Calculated properties

Task: estimate the r²SCAN result for Mg4Ir2AlSi in P-6m2.
Answer: unit cell volume (Z = 1) 136.4 Å³ and volume per atom 17.05 Å³

Q: What does GGA-PBEsol give for rock-salt zirconium monocarbide?
A: The unit cell volume is 101.9 Å³ and the number of formula units Z is 4.

Q: What does GGA-PBEsol give for RbO3Br in R3m?
A: The unit cell volume (hexagonal axes) is 264.7 Å³ and the number of atoms in the cell is 15.

Q: What does r²SCAN give for Li4Ag3CaF12 in Im-3?
A: The unit cell volume is 428.4 Å³ and the number of formula units Z is 2.

Task: estimate the r²SCAN+rVV10 result for HfCo2Bi in P3.
Answer: unit cell volume 1232 Å³ and number of atoms in the cell 72

Task: estimate the PET-OMAD-S+D3(BJ) (machine-learned potential) result for Cd2STe in P3m1.
Answer: unit cell volume 225.8 Å³ and number of formula units Z 2

Task: estimate the PBE+D3(BJ) result for CdCl2 in R-3m.
Answer: unit cell volume (hexagonal axes, 9 atoms) 223.7 Å³

Q: What does DFT-LDA give for copper germanium telluride in Imm2?
A: The unit cell volume is 304.6 Å³, the number of formula units Z is 2 and the volume per atom is 25.38 Å³.

Q: What does r²SCAN give for KNaLaTaO5 in P4/nmm?
A: The unit cell volume is 278.5 Å³, the number of formula units Z is 2 and the volume per atom is 15.47 Å³.

Q: What does GGA-PBEsol give for K2CuP in Cmcm?
A: The unit cell volume is 407.0 Å³, the number of atoms in the cell is 16 and the volume per atom is 25.44 Å³.

Task: estimate the GGA-PBEsol result for InGaPBi in P3m1.
Answer: unit cell volume (Z = 1) 113.2 Å³

Q: What does AM05+U give for half-Heusler ScNiSb?
A: The unit cell volume (Z = 4) is 213.8 Å³.

Q: What does r²SCAN+rVV10 give for indium monobismuthide in P4/nmm?
A: The unit cell volume is 122.3 Å³ and the number of formula units Z is 2.

Q: What does HSE06+D3 give for indium(III) fluoride in R-3c?
A: The unit cell volume (hexagonal axes) is 355.9 Å³, the number of formula units Z is 6 and the volume per atom is 14.83 Å³.

Task: estimate the GGA-PBEsol result for Ga2InBN4 in Cm.
Answer: unit cell volume (16 atoms) 173.1 Å³

Q: What does PBE+D3(BJ) give for boron monophosphide in R-3m?
A: The unit cell volume (hexagonal axes, 12 atoms) is 137.9 Å³.